First-principles data

| compound | space group | functional | result |
|---|---|---|---|
| TaTi2B6 | R-3m | DFT (PBEsol) | cell volume V (hexagonal axes, Z = 3) 232.1 Å³ |
| orthorhombic TiMo | Cmme, no. 67 | optPBE-vdW | cell volume V (Z = 4) 131.1 Å³; volume per atom 16.39 Å³ |
| monoclinic Mg₅Re₂N₈ | Pm, no. 6 | r2SCAN meta-GGA | cell volume V (Z = 1) 206.4 Å³; volume per atom 13.76 Å³ |
| orthorhombic In₄BPAs₄ | Imm2, no. 44 | GFN1-xTB (tight binding) | cell volume V 483.6 Å³; number of atoms in the cell 20 |
| NaCl-type potassium bromide | - | PET-MAD-S 1.6+D3(BJ) (machine-learned potential) | cell volume V (8 atoms) 280.2 Å³ |
| tetragonal HfZrS₄ | I4̄m2, no. 119 | MACE-MPA-0 (machine-learned potential) | cell volume V 284.7 Å³; number of formula units Z 2; volume per atom 23.73 Å³ |
| trigonal SbB₂O₄F | P3₁, no. 144 | r2SCANh | cell volume V (Z = 3) 251.8 Å³ |
| orthorhombic Sn₂GeSi₅ | Cmm2, no. 35 | GFN1-xTB (tight binding) | cell volume V 378.0 Å³; number of formula units Z 2 |
| tetragonal Sc₂CrAg | P4/mmm, no. 123 | DFT (PBEsol) | cell volume V 72.20 Å³; number of formula units Z 1; volume per atom 18.05 Å³ |
| monoclinic Ga₅AlP₆ | Cm, no. 8 | DFT (PBEsol) | cell volume V (Z = 2) 483.5 Å³; volume per atom 20.15 Å³ |
| monoclinic Rb₂PbCeS₄ | P2/m, no. 10 | r2SCAN+rVV10 | cell volume V (8 atoms) 232.2 Å³ |
| cubic VFeBi | F4̄3m, no. 216 | rSCAN | cell volume V 204.8 Å³; number of atoms in the cell 12; volume per atom 17.06 Å³ |